Computed values

When mitrofanovite Pt3Te4 (R-3m) is calculated with rev-vdW-DF2, the magnetic moment is 0.00 μB per formula unit.
We ran DFT (r2SCAN) on BaMoAsO6 (No. 149) (remark: other calculations of this phase find no net moment) and found that its total spin moment is 1.00 μB/formula unit.
We ran DFT (PBEsol) on CrCdO2 (No. 166) (remark: another spin order may be lower) and found that its magnetic moment is 2.48 μB/formula unit.
We ran r²SCAN+rVV10 on Al6AsP5 (No. 8) and found that its total spin moment is 0.00 μB per formula unit.
We ran r²SCAN+rVV10 on Tl2SnAs2O6 (No. 164) and found that its net magnetisation per formula unit is 0.00 μB.
When Nb6WBi (No. 210) is calculated with DFT (r2SCAN), the total spin moment is 0.00 μB per formula unit.
We ran r²SCAN+rVV10 on K2MgF4 (I4/mmm) and found that its magnetic moment per formula unit is 0.00 μB.
When Cu2Be3S4 (P-4m2) is calculated with DFT (r2SCAN), the total magnetic moment is 0.00 μB/formula unit.